Calculated properties

- NbCo2SrN3 (Cmcm): r²SCAN (remark: the magnetic order is undecided) total magnetic moment per atom 0.5 Bohr magnetons per atom
- Mg2InPN4 (Pmn21): r²SCAN formation energy -0.9 eV/atom